| Formula | Method | Result |
|---|---|---|
| WSe<sub>2</sub>/InSe vdW heterojunction | r2SCAN+rVV10 | interlayer adhesion energy 14.3 meV Å⁻²; interlayer distance 3.52 Å; interfacial dipole shift -0.0443 eV |
| InSe/Bi<sub>2</sub>Te<sub>2</sub>S vdW heterojunction | r2SCAN+rVV10 | interlayer adhesion energy 12.75 meV Å⁻²; interlayer distance 3.568 Å; interfacial dipole shift 0.034 eV |
| WS<sub>2</sub>/SbI<sub>3</sub> vdW heterojunction | r2SCAN+rVV10 | interlayer adhesion energy 12.74 meV Å⁻²; interlayer distance 3.581 Å; interfacial dipole shift 0.05 eV |
| WSeS/PtTeS vdW heterojunction | r2SCAN+rVV10 | interlayer adhesion energy 16.4 meV Å⁻²; interlayer distance 3.28 Å; interfacial dipole shift -0.141 eV |
| BiTeCl/SnS<sub>2</sub> vdW heterojunction | r2SCAN+rVV10 | interlayer adhesion energy 10.12 meV Å⁻²; interlayer distance 3.32 Å |
| SnO/Mo<sub>x</sub>W<sub>1−x</sub>Se<sub>2</sub> (x = 0.75) vdW heterojunction | r2SCAN+rVV10 | interlayer adhesion energy 13.3 meV Å⁻²; interlayer distance 3.82 Å; interfacial dipole shift -0.0925 eV |
| MoTeS on phosphorene | r2SCAN+rVV10 | interlayer adhesion energy 19.03 meV Å⁻²; interlayer distance 3.382 Å; interfacial dipole shift 0.054 eV |
| MoSSe/BiTeBr vdW heterojunction | r2SCAN+rVV10 | interlayer adhesion energy 12.8 meV Å⁻²; interlayer distance 3.46 Å; interfacial dipole shift -0.0297 eV |
| GeH/BiOBr vdW heterojunction | r2SCAN+rVV10 | interlayer adhesion energy 7.68 meV Å⁻²; interlayer distance 2.731 Å; interfacial dipole shift 0.038 eV |
| PtTeSe/GaS vdW heterojunction | r2SCAN+rVV10 | interlayer adhesion energy 13.37 meV Å⁻²; interlayer distance 3.451 Å; interfacial dipole shift 0.131 eV |
| WSeTe/Mo<sub>x</sub>W<sub>1−x</sub>S<sub>2</sub> (x = 0.25) vdW heterojunction | r2SCAN+rVV10 | interlayer adhesion energy 17.9 meV Å⁻²; interlayer distance 3.68 Å; interfacial dipole shift -0.0940 eV |